Within DFT-r2SCAN, silver(I) oxide (Ag2O) (I4_1/amd) is found to have a cell volume (12 atoms) of 180.6 Å³.
Within DFT-r2SCAN, Heusler ScNi2Ga is found to have a cell volume (16 atoms) of 214.6 Å³ and a volume per atom of 13.41 Å³.
Within DFT-r2SCAN, Mn4FeGa (Cm) is found to have a cell volume of 164.5 Å³, a number of formula units Z of 2 and a volume per atom of 13.71 Å³.
Within DFT-PBEsol, Ca3SeC3 (P-6m2) is found to have a cell volume (7 atoms) of 129.8 Å³.